Computed values

1. rhombohedral ordered In1.5Al0.5O3 [#148], N replacing O (N_O), site 18f at 0.02 0.2 0.4: r2SCAN with HSE06 band edges zero-phonon transition energy for hole capture by the q = -1 defect 2.10 eV, relaxation energy E_rel (hole capture, initial charge -1) 0.80 eV, mean phonon energy Eph for capture of a hole by the -1 charge state 52 meV, lower bound on the Huang–Rhys factor S for hole capture in charge state -1 15.4, crossing-point barrier for nonradiative multiphonon hole capture by the center in charge state -1 0.53 eV, free-to-bound emission peak (radiative hole capture, initial q = -1) 1.30 eV
2. tetragonal LaPtIn6 [#123]: r2SCAN meta-GGA EFG Vzz (La) 7.05 ×10²¹ V/m², EFG asymmetry parameter η at the La site 0.00, La quadrupolar coupling magnitude 35.1 MHz, highest nuclear quadrupole resonance frequency of lanthanum 7.52 MHz
3. Mg5TeSe4 [I-4m2]: r2SCAN+rVV10 volume 27.4 Å3/atom
4. tetragonal Sr2Pd4GaAs3 [#115]: r2SCAN meta-GGA absorption cross section per unit volume of a small sphere in water from 400 to 700 nm 34 μm²/μm³, absorption cross section per unit volume of a small sphere in water from 700 to 1350 nm 6.6 μm²/μm³
5. Cmcm DyCl3(001) on Cmcm Sr3Sn2O7(100): r2SCAN+rVV10 with HSE06 band edges (remark: 4f levels left out) barrier height for holes going from DyCl3 to Sr3Sn2O7 -3.19 eV, barrier height for electrons going from Sr3Sn2O7 to DyCl3 -2.53 eV
6. cubic Ba2YAuO6 [#225], at 600 K: r2SCAN meta-GGA cutoff frequency for 50% of the phonon heat transport 80 cm^-1, cutoff frequency for 90% of the phonon heat transport 272 cm^-1
7. monoclinic Cs2YPuS4 [#10]: r2SCAN+rVV10 EFG Vzz (Y) 2.65 ×10²¹ V/m², EFG asymmetry parameter η at the Y site 0.05
8. NH4V(NH3)O(PO4) [P21]: r2SCAN+U+rVV10 and HSE06 44 component of the elastic stiffness tensor in Voigt notation 20.4 GPa, 55 component of the elastic stiffness tensor in Voigt notation 26.9 GPa, 66 component of the elastic stiffness tensor in Voigt notation 32.0 GPa, 15 component of the elastic stiffness tensor in Voigt notation 2.6 GPa, 25 component of the elastic stiffness tensor in Voigt notation 5.4 GPa, 35 component of the elastic stiffness tensor in Voigt notation 7.3 GPa
9. monoclinic BaSrCaLaTe4 [#10]: BEEF-vdW volume 37.5 Å3/atom
10. rhombohedral CaNi4S6O2 [#166]: HSE06 hybrid DFT (remark: doubtful) volume 18.8 Å3/atom
11. orthorhombic RbCrF5 [#26]: r2SCAN+U volume 15.4 Å3/atom
12. Zn2Mn2Nb2O9 [P-3c1]: r2SCAN+U 11 component of the elastic stiffness tensor in Voigt notation 251 GPa, 12 component of the elastic stiffness tensor in Voigt notation 130 GPa, 13 component of the elastic stiffness tensor in Voigt notation 91.2 GPa, 33 component of the elastic stiffness tensor in Voigt notation 231 GPa, 44 component of the elastic stiffness tensor in Voigt notation 38.1 GPa, 14 component of the elastic stiffness tensor in Voigt notation -10.6 GPa
13. monoclinic CoIrBi6 [#12]: r2SCAN+rVV10 plasma energy ħω_p 0.77 eV, root mean square (RMS) electron velocity on the Fermi surface 3.58 ×10⁵ m/s, figure of merit ρ0λ 316 ×10⁻¹⁶ Ω m², minimum plasma frequency 0.76 eV, ωp,max 0.79 eV, ρλ product along the best axis 300 ×10⁻¹⁶ Ω m²
14. monoclinic SrVO(PO4) [#15], at 300 K: r2SCAN+U cutoff frequency for 50% of the phonon heat transport 89 cm^-1, cutoff frequency for 90% of the phonon heat transport 453 cm^-1
15. BaPbSn2Te4 [P2/m]: r2SCAN+rVV10 EFG Vzz (Ba) -1.65 ×10²¹ V/m², EFG asymmetry parameter η at the Ba site 0.31, Ba quadrupolar coupling magnitude 9.43 MHz, highest nuclear quadrupole resonance frequency of barium 4.79 MHz, EFG Vzz (Pb) -2.75 ×10²¹ V/m², EFG asymmetry parameter η at the Pb site 0.84
16. rhombohedral BiFeO3 [#167]: r2SCAN+U first-neighbor distance r(Fe–O) 2.01 Å, first-neighbor distance r(Bi–O) 2.32 Å
17. ScAlO3 perovskite, Co replacing Sc (Co_Sc), 1 in 8: TM total spin moment per cell 4 μ_B, largest on-site spin moment 2.935 μ_B
18. rhombohedral LaMnPt2 [#166]: r2SCAN with spin–orbit coupling MAE per unit volume 1.08 MJ/m³, magnetocrystalline anisotropy energy 0.57 meV per magnetic atom
19. RbLiZrS3 [P21/m]: r2SCAN meta-GGA electron DOS mass mde 2.6 mₑ, effective conduction band density of states (300 K) 1.1e+20 per cm³, energy difference between the first and second conduction bands 0.24 eV, effective mass of holes 1.2 mₑ, DOS effective mass m*_DOS (holes) 4.4 mₑ, valence-band effective DOS at room temperature 2.3e+20 per cm³
20. SrNiPdAs2 [I-4m2]: r2SCAN meta-GGA imaginary part of the interband dielectric function at 0.5 eV 26, imaginary part of the interband dielectric function at 0.75 eV 16, imaginary part of the interband dielectric function at 1 eV 10, imaginary part of the interband dielectric function at 1.25 eV 19, imaginary part of the interband dielectric function at 1.5 eV 15, imaginary part of the interband dielectric function at 2 eV 12
21. orthorhombic Sc2Au4ZnAl [#51]: r2SCAN meta-GGA total magnetic moment per atom 0.00 μ_B/atom
22. hexagonal LaFI2 [#194], 2D slab, 2 layers: SevenNet-0+D3(BJ) (machine-learned potential) energy of cleavage 0.23 J m⁻²
23. Ta4WRu [P4/mmm]: AM05 (remark: doubtful: it includes the strain energy of another functional's geometry) formation energy per atom -0.22 eV per atom
24. monoclinic CuAl3 [#15]: N12 DOS near EF (about ±0.2 eV) 0.337 states/eV per atom